Calculated properties

compound  space group  case  theory  carrier drift mobility (300 K) [cm² V⁻¹ s⁻¹]  weighted carrier mobility at room temperature [cm² V⁻¹ s⁻¹]  diffusivity at room temperature [cm²/s]  carrier momentum relaxation time τ_m at room temperature [fs]  acoustic-phonon resistivity share ρ_ac/ρ to the nearest 5%  m*_cond(300 K) [m₀]
A-type Y2O3  P-3m1  holes  PBEsol on HSE06 bands  23  27  0.59  15  5  1.1
Mg2GeO4  Fd-3m  holes  PBEsol on HSE06 bands + SOC  9.2  120  0.24  14  20  2.6